Calculated properties

Crystal; Space group; Theory; Result
SmNa3Br6; No. 148; r2SCAN+rVV10; "phonon entropy at 50 K 91 J/(mol K); phonon entropy at 100 K 206 J/(mol K); phonon entropy at 200 K 359 J/(mol K); phonon entropy at 298 K 454 J/(mol K); phonon entropy at 600 K 626 J/(mol K); phonon entropy at 1000 K 753 J/(mol K)"
D019 Co3W; -; r2SCAN meta-GGA; "specific heat capacity at 300 K 0.262 J g⁻¹ K⁻¹; electronic specific heat Cel 1.6 J/(mol K)"
Zr5Si2Bi; No. 140; r2SCAN meta-GGA; "E above hull 0.0 meV atom⁻¹; E_coh 5.78 eV atom⁻¹; D(EF) 0.77 per eV per atom; unrenormalised electronic heat capacity coefficient 14.48 mJ/(mol K²); ρ 7.25 g cm⁻³; formation energy with SOC -0.763 eV atom⁻¹"
InScTe2; No. 160; r2SCAN+rVV10; "E above hull 35 meV atom⁻¹; E_coh 3.94 eV atom⁻¹; D(EF) 0.08 per eV per atom; unrenormalised electronic heat capacity coefficient 0.76 mJ/(mol K²); ρ 5.67 g cm⁻³; formation energy with SOC -0.966 eV atom⁻¹"
Ni3Gd; No. 166; r2SCAN meta-GGA; "E above hull 0.0 meV atom⁻¹; E_coh 4.82 eV atom⁻¹; D(EF) 0.73 per eV per atom; unrenormalised electronic heat capacity coefficient 6.84 mJ/(mol K²); ρ 9.70 g cm⁻³"
Mo3CrC2N2; No. 187; PBEsol+DMFT; γ 9.640 mJ/(mol K²)
Ga2Ag3La; No. 65; r2SCAN meta-GGA; "E above hull 77 meV atom⁻¹; E_coh 3.37 eV atom⁻¹; D(EF) 0.39 per eV per atom; unrenormalised electronic heat capacity coefficient 5.46 mJ/(mol K²); ρ 8.29 g cm⁻³"
Cu2Si; No. 63; r2SCAN meta-GGA; "E above hull 89 meV atom⁻¹; E_coh 4.13 eV atom⁻¹; D(EF) 0.16 per eV per atom; unrenormalised electronic heat capacity coefficient 1.14 mJ/(mol K²); ρ 7.22 g cm⁻³"
Zn2Cu4Y3; No. 12; r2SCAN meta-GGA; "E above hull 22 meV atom⁻¹; E_coh 3.72 eV atom⁻¹; D(EF) 0.75 per eV per atom; unrenormalised electronic heat capacity coefficient 15.93 mJ/(mol K²); ρ 6.39 g cm⁻³"
Ti5O; C2/c; r2SCAN, harmonic; "upper-to-lower edge frequency ratio of the lowest phonon band gap (r2SCAN, 1 if no gap) 1.02; zero-point energy (r2SCAN) 49.1 meV atom⁻¹; DFT (r2SCAN) vibrational entropy at T = 298 K 140.4 J/(mol K)"
GaNb2; No. 139; PBEsol+DMFT; γ 8.757 mJ/(mol K²)
Ba4Al3Ge; Pmm2; r2SCAN meta-GGA; "E above hull 79 meV atom⁻¹; E_coh 3.20 eV atom⁻¹; D(EF) 0.32 per eV per atom; unrenormalised electronic heat capacity coefficient 6.00 mJ/(mol K²); ρ 3.95 g cm⁻³"